r2SCAN gives RhBa$_{4}$As [P2$_{1}$/c] a crystal binding energy relative to isolated atoms of 3.36 eV/atom and a mass density of 4.45 g/cm^3.
r2SCAN+rVV10 predicts that PdBa$_{4}$As [P2/m] has a crystal binding energy relative to isolated atoms of 3.44 eV/atom and a mass density of 4.13 g/cm^3.